Calculated properties

DFT (PBE) predicts that WC-type NbN [#187] has a volume of the conventional unit cell of 22.25 Å³ and a number of atoms in the cell of 2.
r²SCAN+rVV10 predicts that Mn1 Sn1 Te4 Tl2 [#121] has a volume of the conventional unit cell of 516.0 Å³ and a number of formula units Z of 2.